DFT results

SevenNet-l3i5 (machine-learned potential) predicts that PbIr2S6 in P-31m has a lowest optical phonon frequency at Γ (imaginary shown as negative) of 15.67 cm⁻¹. PET-OMat-S (machine-learned potential) predicts that LaAlTe2 in Pm (-2.4% uniaxial strain along [001]) has a lowest optical phonon frequency at Γ (imaginary shown as negative) of 72.90 cm⁻¹. vdW-DF2 gives KInH2F4 in I422 a lowest optical phonon frequency at Γ (imaginary shown as negative) of 70.15 cm⁻¹. SevenNet-l3i5 (machine-learned potential) gives ZnScGaSe3Te in P1 a lowest optical phonon frequency at Γ (imaginary shown as negative) of 57.27 cm⁻¹.